DFT results

At the r2SCAN, initial state alone level, orthorhombic CrHoO3 (element: O) shows an average O 1s binding energy in the initial-state approximation of 527.88 eV and a site-to-site spread (max − min) of O 1s binding energies in the initial-state approximation of 0.04 eV.